Calculated properties

With r2SCAN, we obtain for the strontium yttrium manganese nitride SrY2MnN4 [Cmcm] (remark: metallic, and in good metals electrons carry most of the heat) a ratio of bulk modulus to shear modulus of 1.73, a compressional wave velocity of 6.64 km/s, a transverse sound velocity of 3.79 km/s, a mean sound velocity vm of 4.21 km/s, a θD of 511 K and a minimum lattice thermal conductivity of 1.3 W/m·K.